Simulation summary

At the PBEsol+D3(BJ) level, Al5As3Sb2 [Cm] shows a unit cell volume of 499.0 Å³, a number of atoms in the cell of 20 and a volume per atom of 24.95 Å³.
According to HSE06+D3, GeH3Cl [Cmc21] has a unit cell volume of 340.5 Å³ and a number of formula units Z of 4.
At the BEEF-vdW level, VPtAl [F-43m] shows a volume of the unit cell (Z = 4) of 205.5 Å³.
At the PBEsol+D3(BJ) level, Sr5Ba [P4/mmm] shows a volume of the unit cell (6 atoms) of 295.5 Å³.
At the r²SCAN level, PbWF6 [I4/m] shows a unit-cell volume (16 atoms) of 326.6 Å³.
According to SevenNet-0 (machine-learned potential), BaZnGa2Mg [I-4m2] has a volume of the unit cell of 243.6 Å³ and a number of formula units Z of 2.
According to PBEsol+SOC, Al [Fm-3m] has a conventional cell volume (4 atoms) of 64.56 Å³.
According to r²SCAN, TiCo3 [I4/mmm] has a volume of the unit cell (8 atoms) of 94.64 Å³ and a volume per atom of 11.83 Å³.
According to PBEsol, La2Au3Sb [Pmm2] has a volume of the conventional unit cell (6 atoms) of 146.0 Å³.
According to PBE, MgZnO2 [Pmn21] has a volume of the unit cell of 98.12 Å³ and a number of formula units Z of 2.
At the r2SCAN+D3(BJ) level, C3H5As3O8 [Cmc21] shows a volume of the conventional unit cell (76 atoms) of 846.7 Å³ and a volume per atom of 11.14 Å³.
According to r²SCAN, Sc4Co3Ru [P4/mmm] has a unit-cell volume (8 atoms) of 126.1 Å³.